First-principles data

With r²SCAN, we obtain for Nb4FeSi3 [I4/mcm] an energy above hull of 29 meV/atom, a cohesive energy of 6.18 eV/atom, a states at Fermi level of 0.36 per eV per atom, an unenhanced Sommerfeld coefficient of 6.80 mJ/(mol K²) and a density of 7.04 g/cm³. Calculations on ikunolite (Bi4S3) [R-3m] with r2SCAN+rVV10 yield a vibrational entropy (50 K) of 65.1 J/(mol K), a vibrational entropy (100 K) of 142.1 J/(mol K), a vibrational entropy (200 K) of 246.4 J/(mol K), a vibrational entropy (298 K) of 312.2 J/(mol K), a vibrational entropy (600 K) of 432.6 J/(mol K) and a vibrational entropy (1000 K) of 520.8 J/(mol K). With r²SCAN, we obtain for Sc7Zr2 [Cmcm, no. 63] an energy above hull of 16 meV/atom, a cohesive energy of 4.39 eV/atom, a states at Fermi level of 1.05 per eV per atom, an unenhanced Sommerfeld coefficient of 22.23 mJ/(mol K²) and a density of 3.76 g/cm³. Calculations on antiperovskite Mn4N [Pm-3m, no. 221] with r²SCAN yield an isochoric heat capacity (50 K) of 20.5 J/(mol K), an isochoric heat capacity (100 K) of 59.5 J/(mol K), an isochoric heat capacity (200 K) of 93.0 J/(mol K), an isochoric heat capacity (298 K) of 106.5 J/(mol K), an isochoric heat capacity (600 K) of 119.5 J/(mol K) and an isochoric heat capacity (1000 K) of 122.5 J/(mol K). As measured, it has a heat capacity of 30.26 cal/(mol K) (293 K). With r2SCAN+U, we obtain for Mn3O5F [C2/m, no. 12] an energy above hull of 43 meV/atom, a states at Fermi level of 0.19 per eV per atom, an unenhanced Sommerfeld coefficient of 3.96 mJ/(mol K²) and a density of 4.95 g/cm³. Calculations on YIrSn [Pnma] with r²SCAN yield an isochoric heat capacity (50 K) of 30.9 J/(mol K), an isochoric heat capacity (100 K) of 56.7 J/(mol K), an isochoric heat capacity (200 K) of 69.6 J/(mol K), an isochoric heat capacity (298 K) of 72.3 J/(mol K), an isochoric heat capacity (600 K) of 74.1 J/(mol K) and an isochoric heat capacity (1000 K) of 74.7 J/(mol K). Calculations on LaB4 [P4/mbm, no. 127] with r²SCAN yield an energy above hull of 0.0 meV/atom, a cohesive energy of 6.36 eV/atom, a states at Fermi level of 0.11 per eV per atom, an unenhanced Sommerfeld coefficient of 1.30 mJ/(mol K²) and a density of 5.39 g/cm³. In the lab, LaB4 (P4/mbm) shows a density of 5.396 g/cm³ (UB4 type, single crystal, X-ray density). With r²SCAN, we obtain for Ba3AgBiO6 [R-3c, no. 167] a vibrational entropy (50 K) of 47 J/(mol K), a vibrational entropy (100 K) of 124 J/(mol K), a vibrational entropy (200 K) of 251 J/(mol K), a vibrational entropy (298 K) of 342 J/(mol K), a vibrational entropy (600 K) of 520 J/(mol K) and a vibrational entropy (1000 K) of 658 J/(mol K). Calculations on Na4HgAs2 [R-3m] with r2SCAN+rVV10 yield an isochoric heat capacity (50 K) of 72.8 J/(mol K), an isochoric heat capacity (100 K) of 128.8 J/(mol K), an isochoric heat capacity (200 K) of 160.3 J/(mol K), an isochoric heat capacity (298 K) of 168.0 J/(mol K), an isochoric heat capacity (600 K) of 172.9 J/(mol K) and an isochoric heat capacity (1000 K) of 174.3 J/(mol K). Calculations on TaSi [P213, no. 198] with PET-MAD, harmonic, on a structure that the potential relaxed and DFT didn't yield a ratio of the lowest phonon gap's upper edge to its lower (1 if there is no gap) by a learned potential of 1.59, a zero-point energy by a learned potential of 41.2 meV per atom and a vibrational entropy at 298 K by a learned potential of 57.4 J/(mol K). With PBEsol+DMFT, we obtain for VWCr2 [Fm-3m, no. 225] an electronic heat capacity coefficient γ of 6.500 mJ/(mol K²). Calculations on CaMn4O8 [R-3m, no. 166] with r2SCAN+U yield an energy above hull of 77 meV/atom, a states at Fermi level of 0.17 per eV per atom, an unenhanced Sommerfeld coefficient of 5.3 mJ/(mol K²) and a density of 3.87 g/cm³.